Computed values

## monoclinic Ga2NiPd in P21
DFT-r2SCAN results
conventional cell volume: 108.5 Å³
number of formula units Z: 2
volume per atom: 13.56 Å³

## A-type Gd2O3
DFT-r2SCAN results
volume of the conventional unit cell: 70.95 Å³
number of atoms in the cell: 5
volume per atom: 14.19 Å³

## Sr9Bi2Te6 in C2/m
r²SCAN+rVV10 results
unit cell volume (68 atoms): 2629 Å³

## Ca2Ni3O6 in C2/m
DFT-r2SCAN results
unit-cell volume: 242.0 Å³
number of atoms in the cell: 22

## monoclinic CaO16Ta6 in Pm
DFT-r2SCAN results
cell volume V: 270.2 Å³
number of formula units Z: 1

## MoSi2-type Au2Al in I4/mmm
DFT-r2SCAN results
cell volume V: 98.28 Å³
number of atoms in the cell: 6

## AgMg2(PO4)2 in I4cm
DFT-HSE06 results
unit-cell volume (Z = 4): 759.7 Å³

## orthorhombic Mo2Ru2TaTi2 in Pnma
DFT-r2SCAN results
cell volume V: 429.0 Å³
number of formula units Z: 4
volume per atom: 15.32 Å³

## K2HOBr in P21/m
MACE-MPA-0 (machine-learned potential) results
cell volume: 240.8 Å³
number of atoms in the cell: 10
volume per atom: 24.08 Å³

## orthorhombic Re6SiTa4V in Amm2
DFT-PBEsol results
conventional cell volume (24 atoms): 364.0 Å³

## tetragonal Ba3Nb8O13 in I4/mmm
r²SCAN+rVV10 results
unit-cell volume (48 atoms): 660.5 Å³

## orthorhombic B3IrTa2 in Cmcm
DFT-PBE results
unit cell volume (Z = 4): 261.8 Å³

## orthorhombic Ca5CePd6 in Cmmm
DFT-r2SCAN results
cell volume V (24 atoms): 525.6 Å³
volume per atom: 21.90 Å³

## alpha-cristobalite GeO2 in P41212
DFT-PBEsol results
unit cell volume: 178.2 Å³
number of formula units Z: 4

## OZn
DFT-HSE06 results
volume of the conventional unit cell (4 atoms): 47.76 Å³

## orthorhombic BeO3Zn2 in Imm2
r²SCAN+rVV10 results
unit cell volume: 117.8 Å³
number of atoms in the cell: 12